compound & space group & theory & result \\
\hline
Zn3V2O8 & Cmce & r2SCAN & unit cell volume 575.6 Å³; number of atoms in the cell 52 \\
MgZn$_3$O$_4$ & Pm-3m & rigid-ion Morse (force field) & unit cell volume 73.37 Å³; number of formula units Z 1 \\